Simulation summary

Task: estimate the DFT-r2SCAN result for CoNi3H (space group Pm-3m).
Answer: crystallographic density D_x 8.73 g/cm^3, decomposition energy ΔE_d (compound minus competing phases) 75 meV per atom, cohesive energy 4.14 eV per atom and total density of states (TDOS) at E_F 0.58 per eV per atom

Task: estimate the DFT-PBEsol result for the (100) Cu2MnSn surface (space group Ama2) (film thickness 8.5 Å) (remark: not the ground state).
Answer: net magnetization 0.81 μ_B/atom